Task: estimate the r²SCAN result for palladium bismuth antimonide (Pd$_{8}$Bi$_{2}$Sb) (Immm, #71).
Answer: mean Pd Bader volume 17.0 Å^3, mean Bi Bader volume 21.6 Å^3 and mean Sb Bader volume 17.2 Å^3

Task: estimate the r²SCAN+rVV10 result for CrS2 (P-3m1).
Answer: mean Cr Bader volume 9.0 Å^3 and mean S Bader volume 21.3 Å^3

Task: estimate the r²SCAN result for CaAl$_{2}$SiO$_{6}$ (P2/c, #13).
Answer: mean Ca Bader volume 11.3 Å^3, mean Al Bader volume 3.4 Å^3, mean Si Bader volume 2.7 Å^3 and mean O Bader volume 14.1 Å^3

Task: estimate the r²SCAN result for Y2Mn3Ge4 (Cmce).
Answer: mean Y Bader volume 15.7 Å^3, mean Mn Bader volume 13.8 Å^3 and mean Ge Bader volume 23.1 Å^3

Q: What does r²SCAN give for K2NaRhF6 (Fm-3m)?
A: The mean K Bader volume is 19.1 Å^3, the mean Na Bader volume is 7.2 Å^3, the mean Rh Bader volume is 11.5 Å^3 and the mean F Bader volume is 14.6 Å^3.

Task: estimate the r²SCAN result for MgZn$_{4}$Al intermetallic (F$\bar{4}$3m, #216).
Answer: mean Mg Bader volume 6.3 Å^3, mean Zn Bader volume 17.4 Å^3 and mean Al Bader volume 18.4 Å^3

Q: What does r²SCAN give for Zr$_{2}$Ni$_{3}$CuIn$_{2}$ intermetallic (P3m1, #156)?
A: The mean Zr Bader volume is 14.4 Å^3, the mean Ni Bader volume is 15.7 Å^3, the mean Cu Bader volume is 15.3 Å^3 and the mean In Bader volume is 18.9 Å^3.

Task: estimate the r²SCAN result for scandium hafnium iron germanide (ScHf$_{2}$Fe$_{4}$Ge$_{4}$) (Immm, #71).
Answer: mean Sc Bader volume 11.4 Å^3, mean Hf Bader volume 14.2 Å^3, mean Fe Bader volume 13.3 Å^3 and mean Ge Bader volume 19.3 Å^3

Task: estimate the r²SCAN result for Fe$_{2}$Rh$_{3}$Pt$_{3}$ intermetallic (Pmmm, #47).
Answer: mean Fe Bader volume 9.7 Å^3, mean Rh Bader volume 14.4 Å^3 and mean Pt Bader volume 16.6 Å^3

Task: estimate the r²SCAN result for Hf$_{2}$IrPt intermetallic (Cmcm, #63).
Answer: mean Hf Bader volume 12.9 Å^3, mean Ir Bader volume 25.1 Å^3 and mean Pt Bader volume 22.4 Å^3

Task: estimate the r²SCAN+rVV10 result for Cd2AsBr (I-42d).
Answer: mean Cd Bader volume 25.0 Å^3, mean As Bader volume 34.0 Å^3 and mean Br Bader volume 38.4 Å^3

Task: estimate the r²SCAN result for TiRuPt intermetallic (Cm, #8).
Answer: mean Ti Bader volume 9.1 Å^3, mean Ru Bader volume 15.8 Å^3 and mean Pt Bader volume 19.1 Å^3

Task: estimate the r²SCAN result for LaYPd$_{2}$ intermetallic (Amm2, #38).
Answer: mean La Bader volume 22.5 Å^3, mean Y Bader volume 17.0 Å^3 and mean Pd Bader volume 28.1 Å^3

Task: estimate the r²SCAN result for magnesium nickel iridium germanide (Mg$_{2}$NiIr$_{3}$Ge$_{4}$) (P$\bar{4}$m2, #115).
Answer: mean Mg Bader volume 6.5 Å^3, mean Ni Bader volume 13.3 Å^3, mean Ir Bader volume 25.1 Å^3 and mean Ge Bader volume 15.5 Å^3

Task: estimate the r²SCAN result for ordered V$_{2}$Ga$_{2.5}$Al$_{0.5}$ (P4/m, #83).
Answer: mean V Bader volume 12.2 Å^3, mean Ga Bader volume 16.8 Å^3 and mean Al Bader volume 11.0 Å^3

Task: estimate the r²SCAN result for UBN (Cmcm, #63).
Answer: mean U Bader volume 17.1 Å^3, mean B Bader volume 7.3 Å^3 and mean N Bader volume 11.3 Å^3